SnPtS [Pca2$_{1}$] by r2SCAN + spin-orbit coupling (remark: The undoped crystal's own electrons and holes change the coefficient by 10 μV/K or more up to 10¹⁹ per cm³ at 900 K, and the second set's often at heavier doping and lower temperature too. Those values hang on the gap, and on giving electrons and holes the same relaxation time. r2SCAN usually makes a gap too narrow. HSE06 gives these bands a gap of 1.03 eV) → ratio of electrical conductivity to relaxation time at 600 K without doping 0.0063 ×10¹⁸ per Ω m s, ratio of electrical conductivity to relaxation time at 900 K without doping 0.14 ×10¹⁸ per Ω m s
GaAgLa$_{2}$S$_{5}$ [Cmc2$_{1}$] by r2SCAN + spin-orbit coupling (remark: The undoped crystal's own electrons and holes change the coefficient by 10 μV/K or more up to 10¹⁸ per cm³ at 900 K, and the second set's often at heavier doping and lower temperature too. Those values hang on the gap, and on giving electrons and holes the same relaxation time. r2SCAN usually makes a gap too narrow. HSE06 gives these bands a gap of 2.11 eV) → undoped electrical conductivity over relaxation time along the a axis at 900 K 0.0045 ×10¹⁸ per Ω m s, intrinsic b-axis conductivity per unit relaxation time (σ$_{b}$/τ) at T = 900 K 0.00027 ×10¹⁸ per Ω m s, undoped electrical conductivity over relaxation time along the c axis at 900 K 0.00098 ×10¹⁸ per Ω m s
GaCa$_{3}$As$_{3}$ [Pnma] by r2SCAN + spin-orbit coupling (remark: The undoped crystal's own electrons and holes change the coefficient by 10 μV/K or more up to 10¹⁹ per cm³ at 900 K, and the second set's often at heavier doping and lower temperature too. Those values hang on the gap, and on giving electrons and holes the same relaxation time. r2SCAN usually makes a gap too narrow. HSE06 gives these bands a gap of 0.95 eV) → undoped electrical conductivity over relaxation time along the a axis at 600 K 0.0036 ×10¹⁸ per Ω m s, undoped electrical conductivity over relaxation time along the a axis at 900 K 0.058 ×10¹⁸ per Ω m s, intrinsic b-axis conductivity per unit relaxation time (σ$_{b}$/τ) at T = 600 K 0.015 ×10¹⁸ per Ω m s, intrinsic b-axis conductivity per unit relaxation time (σ$_{b}$/τ) at T = 900 K 0.26 ×10¹⁸ per Ω m s, undoped electrical conductivity over relaxation time along the c axis at 600 K 0.0022 ×10¹⁸ per Ω m s, undoped electrical conductivity over relaxation time along the c axis at 900 K 0.034 ×10¹⁸ per Ω m s
Al$_{2}$InAs$_{3}$ [Cc] by r2SCAN + spin-orbit coupling → ratio of electrical conductivity to relaxation time along the highest-conductivity axis at 900 K without doping 0.00025 ×10¹⁸ per Ω m s, σ/τ (no doping, second principal direction, T = 900 K) 0.00023 ×10¹⁸ per Ω m s, undoped conductivity-to-relaxation-time ratio in the third most conductive principal direction at 900 K 0.00021 ×10¹⁸ per Ω m s
WLa$_{3}$N$_{5}$ [I4/mcm] by r2SCAN + spin-orbit coupling (remark: The undoped crystal's own electrons and holes change the coefficient by 10 μV/K or more up to 10¹⁸ per cm³ at 900 K, and the second set's often at heavier doping and lower temperature too. Those values hang on the gap, and on giving electrons and holes the same relaxation time. r2SCAN usually makes a gap too narrow. HSE06 gives these bands a gap of 1.57 eV) → ratio of electrical conductivity to relaxation time at 600 K without doping 0.00065 ×10¹⁸ per Ω m s, ratio of electrical conductivity to relaxation time at 900 K without doping 0.035 ×10¹⁸ per Ω m s
Tl2SnAs2S6 [P-3] by HSE06 + spin-orbit coupling → undoped electrical conductivity over relaxation time along the a axis at 900 K 0.00042 ×10¹⁸ per Ω m s, undoped electrical conductivity over relaxation time along the c axis at 900 K 0.00032 ×10¹⁸ per Ω m s
antimony sulfide [C2/m] by r2SCAN + spin-orbit coupling (remark: The undoped crystal's own electrons and holes change the coefficient by 10 μV/K or more up to 10¹⁸ per cm³ at 900 K, and the second set's often at heavier doping and lower temperature too. Those values hang on the gap, and on giving electrons and holes the same relaxation time. r2SCAN usually makes a gap too narrow. HSE06 gives these bands a gap of 1.55 eV) → ratio of electrical conductivity to relaxation time along the highest-conductivity axis at 600 K without doping 6.1e-05 ×10¹⁸ per Ω m s, ratio of electrical conductivity to relaxation time along the highest-conductivity axis at 900 K without doping 0.0068 ×10¹⁸ per Ω m s
Sr$_{8}$P$_{5}$F [I$\bar{4}$] by r2SCAN + spin-orbit coupling → ratio of electrical conductivity to relaxation time at 900 K without doping 0.0012 ×10¹⁸ per Ω m s
AgSnSbS4 [Imma] by HSE06 + spin-orbit coupling → undoped electrical conductivity over relaxation time along the c axis at 300 K 0.00077 ×10¹⁸ per Ω m s, undoped electrical conductivity over relaxation time along the c axis at 600 K 0.13 ×10¹⁸ per Ω m s, undoped electrical conductivity over relaxation time along the c axis at 900 K 0.88 ×10¹⁸ per Ω m s
Bi$_{2}$TeI [R$\bar{3}$m] by HSE06 + spin-orbit coupling → ratio of electrical conductivity to relaxation time at 300 K without doping 8.7 ×10¹⁸ per Ω m s, ratio of electrical conductivity to relaxation time at 600 K without doping 12 ×10¹⁸ per Ω m s, ratio of electrical conductivity to relaxation time at 900 K without doping 15 ×10¹⁸ per Ω m s
In$_{2}$BiS$_{4}$ [Imma] by r2SCAN + spin-orbit coupling (remark: The undoped crystal's own electrons and holes change the coefficient by 10 μV/K or more up to 10²¹ per cm³ at 300 K, up to 10²¹ at 600 K and up to 10²¹ at 900 K, and the second set's often at heavier doping and lower temperature too. Those values, of which some even have their sign reversed, hang on the overlap, and on giving electrons and holes the same relaxation time. r2SCAN can close a real gap. HSE06 gives these bands no gap) → ratio of electrical conductivity to relaxation time at 300 K without doping 180 ×10¹⁸ per Ω m s, ratio of electrical conductivity to relaxation time at 600 K without doping 180 ×10¹⁸ per Ω m s, ratio of electrical conductivity to relaxation time at 900 K without doping 180 ×10¹⁸ per Ω m s
TaRhSr$_{2}$O$_{6}$ [I4/m] by r2SCAN + spin-orbit coupling (remark: The undoped crystal's own electrons and holes change the coefficient by 10 μV/K or more up to 10¹⁸ per cm³ at 900 K, and the second set's often at heavier doping and lower temperature too. Those values hang on the gap, and on giving electrons and holes the same relaxation time. r2SCAN usually makes a gap too narrow. HSE06 gives these bands a gap of 2.99 eV) → ratio of electrical conductivity to relaxation time at 900 K without doping 0.0025 ×10¹⁸ per Ω m s
zinc-blende AlP [F-43m] by r2SCAN + spin-orbit coupling → ratio of electrical conductivity to relaxation time at 900 K without doping 9.9e-05 ×10¹⁸ per Ω m s
CuAu-ordered In$_{0.5}$Ga$_{0.5}$P by HSE06 + spin-orbit coupling → undoped electrical conductivity over relaxation time along the a axis at 900 K 0.00010 ×10¹⁸ per Ω m s, undoped electrical conductivity over relaxation time along the c axis at 900 K 8.4e-05 ×10¹⁸ per Ω m s
chalcopyrite ZnSnP2 [I-42d] by r2SCAN + spin-orbit coupling → ratio of electrical conductivity to relaxation time at 900 K without doping 0.0035 ×10¹⁸ per Ω m s
PdYAs [Pnma] by r2SCAN + spin-orbit coupling (remark: The undoped crystal's own electrons and holes change the coefficient by 10 μV/K or more up to 10¹⁹ per cm³ at 300 K, up to 10²⁰ at 600 K and up to 10²⁰ at 900 K, and the second set's often at heavier doping and lower temperature too. Those values, of which some even have their sign reversed, hang on the gap, and on giving electrons and holes the same relaxation time. r2SCAN can close a real gap. HSE06 gives these bands a gap of 0.02 eV) → ratio of electrical conductivity to relaxation time at 300 K without doping 2.9 ×10¹⁸ per Ω m s, ratio of electrical conductivity to relaxation time at 600 K without doping 7.8 ×10¹⁸ per Ω m s, ratio of electrical conductivity to relaxation time at 900 K without doping 13 ×10¹⁸ per Ω m s